compound	symmetry	method	remark	result
trigonal KNaSeF6	P312	r²SCAN+rVV10	-	net magnetisation per formula unit 0.00 Bohr magnetons
double perovskite Ba2GdSbO6	-	PBE+U	other calculations of this phase find no net moment	magnetic moment 7.0 μB/formula unit
half-Heusler NbFeSb	-	r²SCAN	-	net magnetic moment 0.00 μB/formula unit
Cr4OS3Br4	Pmm2	rev-vdW-DF2	another spin order may be lower	net moment 12.00 μB/formula unit